DFT results

Crystal  Symmetry  Functional  Bare intraband plasma frequency ħω_p [eV]  Minimum principal-axis bare plasma energy ħω_p,min [eV]  Energy of the lowest plasmon mode [eV]  Q$_{LSP}$ (−ε′/ε″) at 633 nm  Solar absorptivity of the opaque material [%]  Visible light transmittance of a 10 nm film [%]
Pt$_{6}$Pd$_{2}$LaCaB$_{2}$  P6/mmm, No. 191  r²SCAN  3.67  3.11  20.80  0.07  40  22